Computed values

[r2SCAN+rVV10] BiMnTe₂I (space group P3m1): unit cell volume = 164.1 Å³, number of formula units Z = 1, volume per atom = 32.83 Å³
[B3LYP] BeCd₇SnSi₇As₁₂P₄ (space group P1): unit cell volume = 770.2 Å³, number of formula units Z = 1, volume per atom = 24.07 Å³
[DFT-r2SCAN] SmTl₃ (space group Pm-3m): unit cell volume (Z = 1) = 108.2 Å³
[DFT-PBE] HfNi₂Si₂ (space group I4/mmm): unit cell volume (Z = 2) = 136.4 Å³, volume per atom = 13.64 Å³
[optB88-vdW] SrPd2SiAs (space group I4mm): unit cell volume = 197.3 Å³, number of atoms in the cell = 10
[rev-vdW-DF2] La₁₂Cu₅AlSi₃Se₉S₁₉ (space group P1): unit cell volume = 1124 Å³, number of atoms in the cell = 49
[MS2] Cs (space group Fm-3m): unit cell volume = 484.6 Å³, number of atoms in the cell = 4
[SevenNet-l3i5 (machine-learned potential)] LuZrPt₃Au (space group Cm): unit cell volume (Z = 2) = 222.6 Å³
[GAM] GaIn4BAs6 (space group Cm): unit cell volume = 640.4 Å³, number of formula units Z = 2
[r2SCAN+rVV10] AgScSe₂ (space group R-3m): unit cell volume (hexagonal axes) = 260.6 Å³, number of atoms in the cell = 12
[DFT-r2SCAN] Ti4Pt4Ge3Si (space group Amm2): unit cell volume = 416.4 Å³, number of formula units Z = 2, volume per atom = 17.35 Å³
[r2SCAN+D4] AsTe₂ (space group P2₁/c): unit cell volume (Z = 8) = 761.3 Å³
[DFT-PBE] Fe₅Rh₃ (space group Im-3m): unit cell volume = 211.0 Å³, number of atoms in the cell = 16, volume per atom = 13.19 Å³
[DFT-PBEsol] VIn4 (space group Im-3m): unit cell volume (10 atoms) = 244.0 Å³
[DFT-r2SCAN] Rb2Ba2O (space group P63/mmc): unit cell volume = 997.0 Å³, number of atoms in the cell = 20
[DFT-PBEsol] Cs₃RbLi₂P₂ (space group Pm): unit cell volume = 263.7 Å³, number of atoms in the cell = 8
[DFT-PBEsol] V2AlN (space group P63/mmc): unit cell volume = 91.27 Å³, number of atoms in the cell = 8
[DFT-PBEsol] Pb₂HfSnO₆ (space group Pmm2): unit cell volume = 139.3 Å³, number of atoms in the cell = 10
[r2SCAN+rVV10] BiMoSbSe5 (space group R3m): unit cell volume (hexagonal axes, Z = 3) = 599.5 Å³, volume per atom = 24.98 Å³
[DFT-PBEsol] ordered Hf₀.₇₅Zr₀.₂₅O₂ (space group P-4m2): unit cell volume = 130.4 Å³, number of atoms in the cell = 12
[r2SCAN+rVV10] CaCd2ZnPo4 (space group I-42m): unit cell volume (Z = 2) = 607.5 Å³
[DFT-HSE06] CsBH₄ (space group F-43m): unit cell volume (24 atoms) = 402.2 Å³
[DFT-HSE06] Ti₃B₂ (space group P4/mbm): unit cell volume = 116.3 Å³, number of atoms in the cell = 10
[MACE-MPA-0+D3(BJ) (machine-learned potential)] SrGaTaO5 (space group C2/c): unit cell volume (32 atoms) = 443.4 Å³
[DFT-HSE06] Ca₄Ta₂O₉ (space group P2₁/c): unit cell volume = 766.2 Å³, number of formula units Z = 4
[DFT-r2SCAN] Sc₄GaAlN₂ (space group P-6m2): unit cell volume = 127.4 Å³, number of atoms in the cell = 8, volume per atom = 15.93 Å³
[rev-vdW-DF2] Sn₂TiS₆ (space group C2/m): unit cell volume (Z = 2) = 396.2 Å³, volume per atom = 22.01 Å³
[MACE-MPA-0 (machine-learned potential)] HfSn2GeSi2N8 (space group Pm): unit cell volume (Z = 1) = 191.8 Å³
[DFT-r2SCAN] RuCu₂Al (space group F-43m): unit cell volume = 200.8 Å³, number of atoms in the cell = 16
[DFT-r2SCAN] Y4Pd3Zn (space group Pmm2): unit cell volume = 181.0 Å³, number of formula units Z = 1
[DFT-r2SCAN] AlTaO₄ (space group P2/c): unit cell volume (12 atoms) = 120.7 Å³
[DFT-HSE06] MgZnS₂ (space group P-4m2): unit cell volume = 85.44 Å³, number of formula units Z = 1